First-principles data

Heusler Ag2InPr; r2SCAN (remark: 4f moments left out); total spin moment 0.00 μB/formula unit